PBEsol predicts that CaNi$_{4}$Cu (P$\bar{6}$m2, hexagonal) has a unit cell volume (Z = 1) of 80.04 Å³.

PBE predicts that TiMoN (R3m, rhombohedral) has a unit cell volume (hexagonal axes) of 110.7 Å³, a number of atoms in the cell of 9 and a volume per atom of 12.30 Å³.

OFR2 gives Mg$_{2}$Cd$_{3}$S$_{3}$Se$_{2}$ (R3m, rhombohedral) a unit cell volume (hexagonal axes) of 753.3 Å³ and a number of formula units Z of 3.

r2SCAN+D4 gives TaSbO$_{4}$ (C2/c, monoclinic) a unit cell volume of 324.2 Å³ and a number of atoms in the cell of 24.

r²SCAN gives CaSn$_{2}$Se$_{3}$ (P$\bar{3}$m1, trigonal) a unit cell volume (Z = 1) of 164.1 Å³ and a volume per atom of 27.36 Å³.

AM05 predicts that Cd$_{2}$STe (P3m1, trigonal) has a unit cell volume of 119.2 Å³, a number of atoms in the cell of 4 and a volume per atom of 29.79 Å³.

LDA gives HfZrSe$_{4}$ (P4/nbm, tetragonal) a unit cell volume of 274.8 Å³ and a number of formula units Z of 2.

PET-OMAD-S (machine-learned potential) predicts that Cd$_{3}$Sn$_{2}$S$_{3}$Te$_{2}$ (R3m, rhombohedral) has a unit cell volume (hexagonal axes, 30 atoms) of 719.5 Å³.